Rb₂TlYF₆ in No. 225 was studied in r2SCAN0, where its cell volume V (40 atoms) equals 868.0 Å³ and its volume per atom equals 21.70 Å³.

La₅Ge₃ in No. 12 was studied in r2SCAN+rVV10, where its cell volume V equals 954.6 Å³ and its number of formula units Z equals 4.

sodium hexafluoroarsenate in No. 1 was studied in r2SCAN meta-GGA, where its cell volume V (Z = 1) equals 111.7 Å³.

Within DFT (PBEsol), NiPdAl2Pb2 in P-4m2 is found to have a cell volume V (6 atoms) of 117.1 Å³.

Within r2SCAN meta-GGA, YSc₂N₃ in No. 139 is found to have a cell volume V of 151.6 Å³ and a number of formula units Z of 2.

Within DFT (PBEsol), Cd₃Hg₂Te₅ in No. 119 is found to have a cell volume V of 686.3 Å³ and a number of atoms in the cell of 20.

CoNi3Ge2 in P4mm was studied in DFT (PBEsol), where its cell volume V (6 atoms) equals 70.95 Å³ and its volume per atom equals 11.83 Å³.

Within r2SCAN meta-GGA, Mg₂SnSiN₄ in No. 82 is found to have a cell volume V of 194.9 Å³, a number of formula units Z of 2 and a volume per atom of 12.18 Å³.

Within r2SCAN meta-GGA, Nb₄N₅ in No. 119 is found to have a cell volume V of 189.7 Å³ and a number of atoms in the cell of 18.

Within DFT (PBEsol), TaSbS₅ in No. 107 is found to have a cell volume V of 461.5 Å³ and a number of atoms in the cell of 14.

Rb₄F₃Br in No. 47 was studied in vdW-DF-cx, where its cell volume V equals 222.5 Å³ and its number of formula units Z equals 1.

Within HSE06 hybrid DFT, LaNbAl₄ in No. 216 is found to have a cell volume V of 458.1 Å³ and a number of formula units Z of 4.

Ba24CuSb7(BO3)8 in P-3m1 was studied in HSEsol, where its cell volume V (64 atoms) equals 1528 Å³ and its volume per atom equals 23.88 Å³.

Within HSE06+D3, Ag₂SnTeS₂ in No. 36 is found to have a cell volume V (Z = 4) of 625.7 Å³.

Within DFT (PBEsol), TiTaSi₂ in No. 25 is found to have a cell volume V (Z = 1) of 59.36 Å³ and a volume per atom of 14.84 Å³.

Within r2SCAN meta-GGA, SrGaTaO₅ in No. 15 is found to have a cell volume V (32 atoms) of 436.6 Å³ and a volume per atom of 13.64 Å³.

Zn₈SeTe₇ in No. 25 was studied in HISS, where its cell volume V equals 443.7 Å³, its number of atoms in the cell equals 16 and its volume per atom equals 27.73 Å³.

KNaGe₂O₅ in No. 14 was studied in r2SCANh, where its cell volume V (36 atoms) equals 561.2 Å³.

Within HSE06 hybrid DFT, RbCaSb in No. 129 is found to have a cell volume V of 247.6 Å³ and a number of formula units Z of 2.

Within B3LYP, C40 CrSi2 in P6222 is found to have a cell volume V of 106.6 Å³ and a number of atoms in the cell of 9.

β-strontium cyanamide was studied in HSE06+D3, where its cell volume V (hexagonal axes, 12 atoms) equals 201.0 Å³.

Co₆CuNi₅ in No. 71 was studied in MACE-MPA-0 (machine-learned potential), where its cell volume V equals 265.1 Å³ and its number of atoms in the cell equals 24.

MgTiCuIn in No. 99 was studied in r2SCAN meta-GGA, where its cell volume V (Z = 1) equals 70.48 Å³ and its volume per atom equals 17.62 Å³.

Cu₂ZnSiS₃Te in No. 8 was studied in HSE06 hybrid DFT, where its cell volume V equals 320.7 Å³, its number of formula units Z equals 2 and its volume per atom equals 20.04 Å³.

Within DFT (PBEsol), ferroelectric LN in No. 161 is found to have a cell volume V (hexagonal axes) of 315.2 Å³ and a number of atoms in the cell of 30.

Cs₅AuO₂Te in No. 123 was studied in DFT (PBEsol), where its cell volume V equals 338.9 Å³, its number of formula units Z equals 1 and its volume per atom equals 37.66 Å³.

Within r2SCAN meta-GGA, Ba₂LuHfHO₅ in No. 123 is found to have a cell volume V (10 atoms) of 150.7 Å³.

Within r2SCAN meta-GGA, PbHSeBr in No. 186 is found to have a cell volume V of 227.7 Å³ and a number of formula units Z of 2.

Ta₂Co₃NiSi₄ in No. 115 was studied in DFT-LDA (remark: doubtful), where its cell volume V (10 atoms) equals 121.5 Å³ and its volume per atom equals 12.15 Å³.

nickel molybdate in No. 12 was studied in r2SCAN+U, where its cell volume V equals 625.4 Å³ and its number of formula units Z equals 8.

BaAlRhO₄ in No. 2 was studied in r2SCAN meta-GGA, where its cell volume V equals 186.6 Å³ and its number of atoms in the cell equals 14.

Within MACE-MPA-0+D3(BJ) (machine-learned potential), YCuOS in No. 129 is found to have a cell volume V (Z = 2) of 118.3 Å³.